* BaSrCu4O4 [I-4m2], temperature: 300: Boltzmann equation in PET-MAD, on a structure that the potential relaxed and DFT didn't phonon ⟨Γ/ω⟩ at room temperature (MLIP, BTE) 27.11 %
* KGeBr$_{3}$ [R3c, #161], temperature: 300: Boltzmann equation in PET-MAD, on a structure that the potential relaxed and DFT didn't phonon ⟨Γ/ω⟩ at room temperature (MLIP, BTE) 14.70 %